First-principles data

* sinoite (disilicon dinitride oxide): r2SCAN cell volume V (20 atoms) 237.4 Å³
* V₂MnOs₂ (I4mm): PBEsol cell volume V 127.8 Å³, number of atoms in the cell 10
* Al₄TeSe₂S (P3m1): vdW-DF-cx volume of the unit cell (8 atoms) 203.4 Å³, volume per atom 25.43 Å³
* TaCuZn₂ (P4/mmm): HISS unit cell volume (4 atoms) 57.48 Å³
* alpha-alane (aluminum hydride): PET-OMat-S+D3(BJ) (machine-learned potential) unit cell volume (hexagonal axes, Z = 6) 192.7 Å³
* Sc₃Zr (Pmmn): PBEsol cell volume V (8 atoms) 184.8 Å³
* LiNi₂Ga (Fm3̄m): PBE unit cell volume (16 atoms) 185.1 Å³, volume per atom 11.57 Å³
* delta-titanium nitride: rSCAN unit cell volume 75.74 Å³, number of formula units Z 4
* NaMgNiH₆ (F4̄3m): r2SCAN cell volume (36 atoms) 281.5 Å³
* MnFe₂Co₃ (P4/mmm): MACE-MPA-0 (machine-learned potential) unit cell volume (6 atoms) 70.46 Å³
* In₇GaAs₄Sb₄ (Pm): PET-OMat-S (machine-learned potential) unit-cell volume (16 atoms) 515.9 Å³, volume per atom 32.24 Å³
* K₂YO₆Cl (Fm3̄m): r2SCAN volume of the unit cell (Z = 4) 481.2 Å³
* UCoC2 (P4/nmm): r2SCAN cell volume V 87.60 Å³, number of atoms in the cell 8
* TiCoSi (P6̄2m): PBEsol unit cell volume 113.1 Å³, number of atoms in the cell 9
* Er2Ru3Ge5 (Ibam): r2SCAN cell volume V 691.6 Å³, number of formula units Z 4, volume per atom 17.29 Å³
* BeReO₃ (R3̄c): r2SCAN unit cell volume (hexagonal axes, 30 atoms) 288.3 Å³
* B1 calcium telluride: r²SCAN+rVV10 conventional cell volume (Z = 4) 255.9 Å³
* BaCeNCl₃ (Ima2): PBE volume of the unit cell (Z = 4) 630.9 Å³
* La₂BeAlGeSi (P6₃mc): r2SCAN unit-cell volume (12 atoms) 266.6 Å³, volume per atom 22.22 Å³
* LiMgPtSb (F4̄3m): r2SCAN unit-cell volume (16 atoms) 272.1 Å³
* ordered Sn₀.₅Ge₀.₅O₂ (Pnc2): PET-MAD-S 1.6 (machine-learned potential) unit-cell volume (12 atoms) 126.0 Å³, volume per atom 10.50 Å³
* Hf₆Nb₂CrIn₃ (Cmmm): r²SCAN+rVV10 cell volume 481.0 Å³, number of atoms in the cell 24
* Ge3Sb4O12 (I-43d): r²SCAN+rVV10 unit cell volume (Z = 4) 1139 Å³, volume per atom 14.99 Å³
* OsBe₂B₃ (R3m): r2SCAN unit-cell volume (hexagonal axes, Z = 3) 136.1 Å³